First-principles data

- As2 Co1 Zr6 (P-62m), compare: mixture: RPBE against the same mixture relaxed again E_RPBE(compound) − E_RPBE(competing-phase mixture) -19 meV per atom